DFT results

Task: estimate the DFT-r2SCAN result for CsVO₂(SeO₃) [#4].
Answer: conventional cell volume (Z = 4) 593.9 Å³

Task: estimate the r²SCAN+SOC result for BaAuInGe2 [I4mm].
Answer: unit-cell volume 245.4 Å³ and number of formula units Z 2

Q: What does r²SCAN+rVV10 give for ordered K₀.₅Na₀.₅Cl [#166]?
A: The unit-cell volume (hexagonal axes) is 308.3 Å³ and the number of atoms in the cell is 12.

Q: What does EAM (force field) give for h-TiAl₂?
A: The unit-cell volume (12 atoms) is 199.3 Å³.

Q: What does DFT-r2SCAN give for TlIn(SeO₄)₂ [#12]?
A: The cell volume is 397.2 Å³, the number of formula units Z is 2 and the volume per atom is 16.55 Å³.

Q: What does DFT-r2SCAN give for CaCoN [#131]?
A: The unit-cell volume is 89.34 Å³ and the number of formula units Z is 2.

Q: What does DFT (LDA) give for CaAg₆Si₂ [#123]?
A: The unit cell volume (Z = 1) is 154.8 Å³ and the volume per atom is 17.20 Å³.

Q: What does rVV10 give for C₁₆H₁₂Te₂ [#14] (remark: doubtful: the cell isn't fully relaxed)?
A: The unit-cell volume is 1425 Å³ and the number of atoms in the cell is 120.

Task: estimate the MACE-MPA-0 (machine-learned potential) result for Mg₂FeGa₃ [#194].
Answer: cell volume V (12 atoms) 197.1 Å³

Q: What does DFT-r2SCAN give for Ba2CmRuO6 [Fm-3m]?
A: The volume of the conventional unit cell is 603.6 Å³, the number of atoms in the cell is 40 and the volume per atom is 15.09 Å³.

Task: estimate the GFN1-xTB (tight binding) result for InPb4Te5 [I4/mmm].
Answer: cell volume V 585.5 Å³ and number of atoms in the cell 20

Task: estimate the DFT-r2SCAN result for Na₃GaV₂O₄ [#12].
Answer: unit-cell volume 745.8 Å³, number of formula units Z 6 and volume per atom 12.43 Å³

Task: estimate the optPBE-vdW result for PdAlO2 [P63/mmc].
Answer: volume of the unit cell (8 atoms) 85.94 Å³

Task: estimate the DFT-r2SCAN result for LuZn₃N₃ [#194].
Answer: volume of the unit cell (14 atoms) 167.4 Å³

Task: estimate the DFT-r2SCAN result for Cm₃Si₂S₈I [#15].
Answer: volume of the conventional unit cell (56 atoms) 1315 Å³

Q: What does DFT-r2SCAN give for Ti4As4Te3Se [C2]?
A: The unit-cell volume is 473.8 Å³ and the number of formula units Z is 2.

Task: estimate the DFT-r2SCAN result for CsTh₄IrSi₁₁ [#187].
Answer: volume of the conventional unit cell (34 atoms) 866.3 Å³

Task: estimate the r²SCAN+D4 result for As2SeS2 [P21].
Answer: cell volume V (10 atoms) 257.9 Å³

Q: What does DFT-PBE give for Pt2Mo-type VNi₂?
A: The unit cell volume is 68.91 Å³ and the number of atoms in the cell is 6.

Task: estimate the DFT-r2SCAN result for Ba₃Fe₂WO₉ [#186].
Answer: conventional cell volume (30 atoms) 407.7 Å³

Task: estimate the B3LYP+SOC result for ordered In₀.₂₅Ga₀.₇₅As₀.₅Sb₀.₅ [#38].
Answer: unit cell volume (16 atoms) 459.8 Å³ and volume per atom 28.74 Å³

Task: estimate the DFT-r2SCAN result for Mn₂Fe₂Ni₂Pd [#44] (remark: doubtful).
Answer: unit cell volume 178.7 Å³ and number of formula units Z 2

Task: estimate the DFT (LDA) result for MnCoGe [I4mm].
Answer: unit cell volume (6 atoms) 67.18 Å³

Q: What does r²SCAN+rVV10 give for KVBr₆ [#205]?
A: The cell volume (32 atoms) is 991.0 Å³ and the volume per atom is 30.97 Å³.

Q: What does r²SCAN+U give for Mg₄TiO₅ [#12]?
A: The unit cell volume (Z = 2) is 194.0 Å³.

Task: estimate the HSE12s result for Co₄GaAlSn₂ [#47] (remark: doubtful).
Answer: unit-cell volume 135.3 Å³, number of formula units Z 1 and volume per atom 16.91 Å³

Task: estimate the DFT (LDA) result for Zr₃Ti₃AgIn [#146].
Answer: conventional cell volume (hexagonal axes) 440.5 Å³ and number of formula units Z 3

Q: What does PET-OMAD-S (machine-learned potential) give for CMo2 [P-3m1]?
A: The volume of the unit cell is 36.79 Å³ and the number of formula units Z is 1.

Q: What does DFT-PBEsol give for TiTaRu₂ [#123]?
A: The unit cell volume is 59.06 Å³ and the number of formula units Z is 1.

Q: What does PET-OMat-S (machine-learned potential) give for ferrous sulfate [#63] (remark: doubtful: it relaxed to a cell whose proportions differ from the given one's by over 8%)?
A: The conventional cell volume is 291.3 Å³ and the number of formula units Z is 4.

Q: What does r²SCAN+U give for Lu₄Fe₃O₁₂ [#1]?
A: The volume of the unit cell is 220.4 Å³, the number of atoms in the cell is 19 and the volume per atom is 11.60 Å³.

Q: What does DFT-r2SCAN give for Cu₂MnI₄ [#121]?
A: The unit cell volume (14 atoms) is 450.9 Å³.